{"compound": "tetragonal MgAg2GeO4", "space_group": "I-4, No. 82", "method": "Boltzmann equation in r²SCAN", "mean width of the phonons, as a share of their frequency, at 300 K by the Boltzmann equation in r2SCAN [%]": 10.90}
{"compound": "tetragonal Sc2GeS", "space_group": "I4_1/amd, No. 141", "system": "temperature: 300", "method": "Boltzmann equation in r²SCAN", "mean width of the phonons, as a share of their frequency, at 300 K by the Boltzmann equation in r2SCAN [%]": 0.52, "share of the lattice thermal conductivity that is tunnelling between modes at 300 K by the Boltzmann equation in r2SCAN [%]": 2.22}
{"compound": "orthorhombic Pt7I2Br12", "space_group": "Cmce, No. 64", "system": "temperature: 300", "method": "Boltzmann equation in r²SCAN+rVV10", "mean width of the phonons, as a share of their frequency, at 300 K by the Boltzmann equation in r2SCAN [%]": 2.41, "share of the lattice thermal conductivity that is tunnelling between modes at 300 K by the Boltzmann equation in r2SCAN [%]": 17.59}
{"compound": "cubic MoSc3O6", "space_group": "Ia-3, No. 206", "system": "temperature: 300", "method": "Boltzmann equation in r²SCAN", "mean width of the phonons, as a share of their frequency, at 300 K by the Boltzmann equation in r2SCAN [%]": 0.92, "share of the lattice thermal conductivity that is tunnelling between modes at 300 K by the Boltzmann equation in r2SCAN [%]": 6.40}
{"compound": "monoclinic PbLi2O3", "space_group": "C2/c, No. 15", "method": "Boltzmann equation in r²SCAN", "mean width of the phonons, as a share of their frequency, at 300 K by the Boltzmann equation in r2SCAN [%]": 40.59}